Simulation summary

When Rb2KTl3F6 (space group C2/m) is calculated with r2SCAN meta-GGA, the quadrupole coupling size (K) is 2.28 MHz and the highest NQR line (K) is 1.16 MHz.

When NaMnInCl4 (space group P21/m) is calculated with r2SCAN+U+rVV10, the quadrupole coupling size (Mn) is 15.4 MHz, the highest NQR line (Mn) is 4.38 MHz, the field gradient Vzz (In) is -3.31 ×10²¹ V/m², the field gradient's asymmetry (In) is 0.69, the quadrupole coupling size (In) is 61.8 MHz and the highest NQR line (In) is 9.89 MHz.

When Ni4Cu4Ga (space group I4/mmm) is calculated with r2SCAN meta-GGA, the quadrupole coupling size (Cu) is 11.1 MHz, the highest NQR line (Cu) is 5.98 MHz, the field gradient Vzz (Ga) is 2.74 ×10²¹ V/m², the field gradient's asymmetry (Ga) is 0.00, the quadrupole coupling size (Ga) is 11.3 MHz and the highest NQR line (Ga) is 5.67 MHz.

When Cs2Bi2PuS6 (space group C2/m) is calculated with r2SCAN+rVV10, the quadrupole coupling size (Bi) is 38.6 MHz and the highest NQR line (Bi) is 6.24 MHz.

When LaCu2Sn (space group P63/mmc) is calculated with r2SCAN meta-GGA, the quadrupole coupling size (Cu) is 4.37 MHz, the highest NQR line (Cu) is 2.18 MHz, the field gradient Vzz (Sn) is -5.77 ×10²¹ V/m² and the field gradient's asymmetry (Sn) is 0.00.

We ran r2SCAN meta-GGA on Cs2Li2ZnF6 (space group R-3m) and found that its quadrupole coupling size (Li) is 0.442 MHz, its highest NQR line (Li) is 0.221 MHz, its field gradient Vzz (Zn) is 0.012 ×10²¹ V/m², its quadrupole coupling size (Zn) is 0.035 MHz and its highest NQR line (Zn) is 0.010 MHz.

We ran r2SCAN meta-GGA on La2Pd8B (space group Amm2) and found that its quadrupole coupling size (B) is 0.939 MHz and its highest NQR line (B) is 0.511 MHz.

When HgCrBr3 (space group R-3) is calculated with r2SCAN+U+rVV10, the quadrupole coupling size (Br) is 212 MHz and the highest NQR line (Br) is 107 MHz.

We ran r2SCAN meta-GGA on CrThS3 (space group Pnma) and found that its quadrupole coupling size (Th) is 1656 MHz and its highest NQR line (Th) is 474 MHz.

When CeCuMgS3 (space group P21/m) is calculated with r2SCAN meta-GGA, the quadrupole coupling size (Mg) is 2.36 MHz and the highest NQR line (Mg) is 0.691 MHz.

When BaCa2Ga2Ge2 (space group Immm) is calculated with r2SCAN meta-GGA, the quadrupole coupling size (Ca) is 0.675 MHz, the highest NQR line (Ca) is 0.144 MHz, the field gradient Vzz (Ga) is -0.78 ×10²¹ V/m², the field gradient's asymmetry (Ga) is 0.20, the quadrupole coupling size (Ga) is 3.22 MHz and the highest NQR line (Ga) is 1.62 MHz.

We ran r2SCAN meta-GGA on La14ScMg (space group P4/mmm) and found that its quadrupole coupling size (Mg) is 0.243 MHz and its highest NQR line (Mg) is 0.073 MHz.

We ran r2SCAN meta-GGA on La2PdGa12 (space group P4/nbm) and found that its quadrupole coupling size (Pd) is 8.14 MHz and its highest NQR line (Pd) is 2.44 MHz.

We ran r2SCAN+rVV10 on (NHXeSF5)(AsF6) (space group P-1) and found that its quadrupole coupling size (S) is 8.10 MHz and its highest NQR line (S) is 4.06 MHz.

We ran r2SCAN meta-GGA on BaCu2P4 (space group Fddd) and found that its quadrupole coupling size (Cu) is 8.21 MHz, its highest NQR line (Cu) is 4.26 MHz, its field gradient Vzz (P) is -10.6 ×10²¹ V/m² and its field gradient's asymmetry (P) is 0.71.

When BaAlF5 (space group P212121) is calculated with r2SCAN meta-GGA, the quadrupole coupling size (Al) is 5.17 MHz and the highest NQR line (Al) is 1.54 MHz.